Computed values

We ran r2SCAN meta-GGA on Cs3Ca2F7 (I4/mmm, tetragonal) and found that its distance to the next valence band is 0.00 eV. When KNa2InCl6 (R3) is calculated with r2SCAN+rVV10, the distance to the next valence band is 0.00 eV. When SrThP2 (R-3m, rhombohedral) is calculated with r2SCAN+rVV10, the distance to the next valence band is 0.00 eV. We ran r2SCAN+rVV10 on C4H6N2OS (P2_12_12_1, orthorhombic) and found that its distance to the next valence band is 0.00 eV. We ran r2SCAN+rVV10 on In2Se3 (Imm2, orthorhombic) and found that its distance to the next valence band is 0.72 eV. When C13H13NO2 (P2_1, monoclinic) is calculated with r2SCAN+rVV10, the distance to the next valence band is 0.18 eV. We ran r2SCAN+rVV10 on Rb2PtSb2 (Cmcm, orthorhombic) and found that its distance to the next valence band is 0.04 eV. We ran r2SCAN+rVV10 on C5H9N2O8Sm (C222_1, orthorhombic) and found that its distance to the next valence band is 0.00 eV.